DFT results

LDA run on VMoN2 in #164 finished: cell volume (4 atoms) = 35.97 Å³
r2SCAN run on SrCa4O5 in C2/m finished: cell volume (20 atoms) = 289.2 Å³, volume per atom = 14.46 Å³
LDA run on Ag2CdGeSe2Te2 in #5 finished: cell volume = 439.9 Å³, number of atoms in the cell = 16
r2SCAN run on Ba2SrGa2 in #164 finished: cell volume = 191.7 Å³, number of formula units Z = 1
HSE06 run on NaCu2VSe4 in #111 finished: cell volume (8 atoms) = 228.3 Å³
r2SCAN run on K2ZrGe2O7 in C2/c finished: cell volume (48 atoms) = 695.0 Å³, volume per atom = 14.48 Å³
HSE06 run on ZnAl2Te4 in #112 finished: cell volume = 435.1 Å³, number of atoms in the cell = 14, volume per atom = 31.08 Å³
MACE-MPA-0 (machine-learned potential) run on MgAl3 in Cmmm finished: cell volume (8 atoms) = 142.6 Å³
r2SCAN run on Sr2SeTe in R3m finished: cell volume (hexagonal axes) = 414.1 Å³, number of formula units Z = 3
r2SCAN run on BaSr2AgCdS3F3 in #115 finished: cell volume (22 atoms) = 458.0 Å³, volume per atom = 20.82 Å³
r2SCAN run on Ba2As in #122 finished: cell volume = 1007 Å³, number of atoms in the cell = 24
vdW-DF3-opt2 run on IrO3 in Cmcm finished: cell volume (16 atoms) = 192.2 Å³
r²SCAN+rVV10 run on Cs2Si2S5 in #5 finished: cell volume (18 atoms) = 485.3 Å³, volume per atom = 26.96 Å³
r2SCAN run on Dy5Au2Sb in #140 finished: cell volume (32 atoms) = 836.8 Å³
vdW-DF2 run on monoclinic LiBO2 finished: cell volume (16 atoms) = 156.0 Å³
r2SCAN run on ZrSn5N8 in #166 finished: cell volume (hexagonal axes, Z = 3) = 558.9 Å³, volume per atom = 13.31 Å³
r²SCAN+rVV10 run on BaTeO3 in P21/m finished: cell volume (10 atoms) = 183.2 Å³
LDA run on TiIn2 in #139 finished: cell volume (6 atoms) = 120.2 Å³, volume per atom = 20.03 Å³
PET-MAD-S 1.6 (machine-learned potential) run on Al3ZnP2 in #12 finished: cell volume (Z = 4) = 398.6 Å³
PET-OMAD-S (machine-learned potential) run on K2PtTeSe in #12 finished: cell volume (Z = 4) = 584.2 Å³
r2SCAN run on Ra2SrMoO6 in #4 finished: cell volume (20 atoms) = 340.8 Å³
PET-OMAD-S (machine-learned potential) run on Ti8InC4 in #87 finished: cell volume (Z = 2) = 349.0 Å³
PBEsol run on NaLi3Nb4N8 in #166 finished: cell volume (hexagonal axes) = 512.8 Å³, number of formula units Z = 3
rSCAN run on TiTa2Mo in F-43m finished: cell volume (16 atoms) = 271.0 Å³
r²SCAN+D4 run on WO2(SeO3) in #14 finished: cell volume (Z = 4) = 385.8 Å³, volume per atom = 13.78 Å³
PBE run on Ti3NbC4 in #166 finished: cell volume (hexagonal axes, Z = 3) = 251.2 Å³, volume per atom = 10.47 Å³
r2SCAN run on LiPd6Pt in #225 finished: cell volume = 468.2 Å³, number of atoms in the cell = 32
r2SCAN run on half-Heusler LiMgSb in #216 finished: cell volume (12 atoms) = 291.8 Å³
PBEsol run on Au3VSSe3 in R3m finished: cell volume (hexagonal axes) = 614.2 Å³, number of atoms in the cell = 24, volume per atom = 25.59 Å³
r2SCAN run on Sc2NiAs in Pmmn finished: cell volume = 301.1 Å³, number of atoms in the cell = 16
optB88-vdW run on AgBa3N in P63/mmc finished: cell volume (Z = 2) = 331.0 Å³
PET-OMat-S (machine-learned potential) run on FeGa in #63 (remark: not the ground state) finished: cell volume (8 atoms) = 105.6 Å³